DFT results

[PET-OMat-S (machine-learned potential)] N8TaV7 in Fmm2, orthorhombic: volume of the conventional unit cell = 571.8 Å³, number of formula units Z = 4, volume per atom = 8.934 Å³
[rev-vdW-DF2] S9TeVW4 in R3m, rhombohedral: volume of the conventional unit cell (hexagonal axes) = 826.3 Å³, number of atoms in the cell = 45
[DFT (PBEsol)] CdPbS2 in P3m1, trigonal: volume of the conventional unit cell (4 atoms) = 116.5 Å³
[DFT (r2SCAN)] Ag2In2TeS3 in C2: volume of the conventional unit cell (16 atoms) = 427.2 Å³, volume per atom = 26.70 Å³